Compound	Symmetry	Functional	Result
Bi2MgInO6 (bismuth magnesium indium oxide)	R3	hybrid DFT (HSE06)	largest sphere-integrated O moment magnitude 0.19 Bohr magnetons; largest sphere-integrated Bi moment magnitude 0.11 Bohr magnetons
RbBa2Mn2F11 (rubidium barium manganese fluoride)	I4/mmm	hybrid DFT (HSE06)	largest sphere-integrated Mn moment magnitude 3.29 Bohr magnetons
C12H10Cu2N4O8	P2_1/c	hybrid DFT (HSE06)	largest sphere-integrated Cu moment magnitude 0.74 Bohr magnetons
Ba2AgCo3F12 (barium silver cobalt fluoride)	C2/m	hybrid DFT (HSE06)	largest sphere-integrated Co moment magnitude 3.13 Bohr magnetons; largest sphere-integrated F moment magnitude 0.15 Bohr magnetons